Simulation summary

According to r²SCAN, monoclinic SnSi5 (P21/m) has a volume of the conventional unit cell (12 atoms) of 266.6 Å³.
According to r²SCAN, rhombohedral Al4CdAs4S (R3m) has a unit cell volume (hexagonal axes, Z = 3) of 698.1 Å³.
At the SevenNet-0 (machine-learned potential) level, monoclinic ordered Ba0.5Sr0.5N3Cl (Pm) shows a volume of the unit cell of 191.7 Å³ and a number of atoms in the cell of 10.
At the LDA level, FeHI (P63/mmc) (remark: not the ground state) shows a unit cell volume of 104.3 Å³ and a number of atoms in the cell of 6.
At the PET-OMat-S (machine-learned potential) level, hexagonal Zn2Li (P63/mmc) shows a volume of the unit cell of 191.5 Å³ and a number of atoms in the cell of 12.
According to r²SCAN, NbSi3C4 (P3m1) has a unit cell volume of 90.32 Å³ and a number of atoms in the cell of 8.
According to PBEsol, orthorhombic PtCa2O4 (Cmmm) has a cell volume V (Z = 2) of 200.1 Å³.
According to PBEsol, ZrAg2In (P2/m) has a conventional cell volume (4 atoms) of 78.22 Å³.